Q: What does DFT-PBE give for HgZnS2 (space group P3m1)?
A: The cell volume is 94.23 Å³, the number of atoms in the cell is 4 and the volume per atom is 23.56 Å³.

Q: What does rigid-ion Morse (force field) give for ZnBa2O3 (space group No. 71)?
A: The volume of the conventional unit cell (Z = 2) is 199.2 Å³.

Q: What does DFT (LDA) give for CuW (space group No. 194)?
A: The unit-cell volume (4 atoms) is 57.87 Å³ and the volume per atom is 14.47 Å³.

Q: What does DFT-PBEsol give for NbSiAs (space group No. 129)?
A: The unit cell volume (Z = 2) is 95.09 Å³.